Within r²SCAN, Ca4Ga3 (space group #166) is found to have an ε′(633 nm) of -8.3 and an imaginary part of the relative permittivity at 633 nm of 16.

Within r²SCAN, Al2CoNi (space group #123) is found to have an imaginary part of the relative permittivity at 633 nm of 10.

Within r²SCAN, Au2LaSn3 (space group #12) is found to have an ε′(633 nm) of -6.7 and an imaginary part of the relative permittivity at 633 nm of 24.

Within r²SCAN, MgRh4Zn2Si (space group P4/mmm) is found to have an ε′(633 nm) of 1.3 and an imaginary part of the relative permittivity at 633 nm of 17.

NiPt3Zn4 (space group #139) was studied in r²SCAN, where its ε′(633 nm) equals -6.2 and its imaginary part of the relative permittivity at 633 nm equals 15.

Within r²SCAN, CaGaIn (space group #12) is found to have an ε′(633 nm) of 7.6 and an imaginary part of the relative permittivity at 633 nm of 29.

Within r²SCAN, Ba2Ge3Zn (space group #69) is found to have an ε′(633 nm) of 9.0 and an imaginary part of the relative permittivity at 633 nm of 13.

Sc4NCl6 (space group Pbam) was studied in r²SCAN, where its ε′(633 nm) equals 4.6 and its imaginary part of the relative permittivity at 633 nm equals 7.7.

Co2Ga3Y (space group #191) was studied in r²SCAN, where its ε′(633 nm) equals -2.6 and its imaginary part of the relative permittivity at 633 nm equals 18.

Pa2MgIr2 (space group P4/mbm) was studied in r²SCAN, where its ε′(633 nm) equals 2.3 and its imaginary part of the relative permittivity at 633 nm equals 24.

LaYPt4Sn2 (space group P-6m2) was studied in r²SCAN, where its ε′(633 nm) equals -1.6 and its imaginary part of the relative permittivity at 633 nm equals 9.3.

Within r²SCAN, CaCuSn2 (space group #11) is found to have an ε′(633 nm) of 2.6 and an imaginary part of the relative permittivity at 633 nm of 18.

Within r²SCAN, NiRh2Sc (space group #123) is found to have an ε′(633 nm) of -6.5 and an imaginary part of the relative permittivity at 633 nm of 18.

AsLiRu (space group #129) was studied in r²SCAN, where its ε′(633 nm) equals 16 and its imaginary part of the relative permittivity at 633 nm equals 16.

Ca2Zn2Sn3 (space group Cmcm) was studied in r²SCAN, where its ε′(633 nm) equals 1.3 and its imaginary part of the relative permittivity at 633 nm equals 30.

Within r²SCAN, N6Ta5 (space group #193) is found to have an ε′(633 nm) of 6.2 and an imaginary part of the relative permittivity at 633 nm of 20.

Within r²SCAN, Al3Au2Sr3 (space group #63) is found to have an ε′(633 nm) of -4.2 and an imaginary part of the relative permittivity at 633 nm of 11.

Within r²SCAN, Ba3Ge4Zn4 (space group #71) is found to have an ε′(633 nm) of 10 and an imaginary part of the relative permittivity at 633 nm of 19.

AgAs2BaMn (space group #119) was studied in r²SCAN, where its ε′(633 nm) equals 7.4 and its imaginary part of the relative permittivity at 633 nm equals 5.4.

Within r²SCAN, Ga (space group Cmcm) is found to have an ε′(633 nm) of -34 and an imaginary part of the relative permittivity at 633 nm of 47.

La2AgSi3 (space group Fmmm) was studied in r²SCAN, where its ε′(633 nm) equals 6.2 and its imaginary part of the relative permittivity at 633 nm equals 19.

Au2Cs4HRb (space group #12) was studied in r²SCAN, where its ε′(633 nm) equals 0.82 and its imaginary part of the relative permittivity at 633 nm equals 1.7.

Ir2LaMg3PdY2 (space group #38) was studied in r²SCAN, where its ε′(633 nm) equals -3.7 and its imaginary part of the relative permittivity at 633 nm equals 19.

Within r²SCAN+rVV10, GeSe (space group R-3m) is found to have an ε′(633 nm) of 17 and an imaginary part of the relative permittivity at 633 nm of 11.

Al3Ir2La (space group #12) was studied in r²SCAN, where its ε′(633 nm) equals -4.9 and its imaginary part of the relative permittivity at 633 nm equals 16.

Within r²SCAN, BaBi2Pd5 (space group #71) is found to have an ε′(633 nm) of -3.5 and an imaginary part of the relative permittivity at 633 nm of 15.

AlAuY2 (space group #123) was studied in r²SCAN, where its ε′(633 nm) equals -4.9 and its imaginary part of the relative permittivity at 633 nm equals 22.

Ag2Ga5Zn2 (space group #2) was studied in r²SCAN, where its ε′(633 nm) equals -21 and its imaginary part of the relative permittivity at 633 nm equals 35.

InPdPt2Zn2Zr3 (space group #38) was studied in r²SCAN, where its ε′(633 nm) equals 3.7 and its imaginary part of the relative permittivity at 633 nm equals 28.

SrRh2H7 (space group Cmmm) was studied in r²SCAN, where its ε′(633 nm) equals 1.4 and its imaginary part of the relative permittivity at 633 nm equals 6.9.

CuAu5 (space group P-62m) was studied in r²SCAN, where its ε′(633 nm) equals -8.3 and its imaginary part of the relative permittivity at 633 nm equals 8.1.

Fe2Si (space group #189) was studied in r²SCAN, where its ε′(633 nm) equals -4.8 and its imaginary part of the relative permittivity at 633 nm equals 27.